Calculated properties

compound & space group & case & functional & first-shell Br bond distance (max.) [Å] & relative volume change [%] \\
\hline
GaBrI2 & P-1 & at 4 GPa & HSE06+D3 & 2.280 & -26.80 \\